Calculated properties

## FeTaAs (space group Pnma)
DFT-PBE results
net magnetic moment: 0.00 μB/formula unit

## GaFe5Hf6 (space group Immm)
DFT-r2SCAN results
net magnetic moment: 0.00 μB/formula unit

## Sn2SiO6 (space group C2/c)
DFT-r2SCAN results
net magnetic moment: 0.00 μB/formula unit

## perovskite VSmO3
MS-PBEl results
remark: doubtful; other calculations of this phase find no net moment
net moment: 3.92 μB/formula unit

## AlRh2Mn (space group P4/mmm)
vdW-DF2 results
remark: other calculations of this phase find no net moment
total magnetic moment: 4.12 μB/formula unit

## Pt4CoAl3 (space group P3m1)
LDA (VWN) results
remark: another spin order may be lower
magnetic moment: 0.95 μB per formula unit

## IrMn (space group P4/mmm)
DFT-PBE results
remark: not the ground state
magnetic moment: 1.27 μB/formula unit

## ilmenite-type MnNiO3 (space group R-3)
MGGAC results
net magnetic moment: 1.00 μB per formula unit

## TaMnGe (space group P-62m)
WC results
total spin moment: 0.65 μB/formula unit

## NiCo2FeN (space group P4/mmm)
DFT-HSE06 results
total spin moment: 7.20 μB per formula unit

## CoNiCu4 (space group R-3m)
DFT-r2SCAN results
remark: another spin order may be lower
total spin moment: 2.15 μB per formula unit

## Cr4Na3O8 (space group R-3m)
DFT-PBE results
net moment: 0.00 μB/formula unit